1. Dy$_{2}$TeS$_{2}$ [Pnma]: r²SCAN (remark: 4f moments left out) magnetic moment 0.00 μB per formula unit